TaNb₃Se₈ [R3̄m] by rev-vdW-DF2 (remark: doubtful: it includes the strain energy of another functional's geometry) → ΔE_mix vs. R3̄m TaSe₂ and R3̄m NbSe₂ -1.188 meV/atom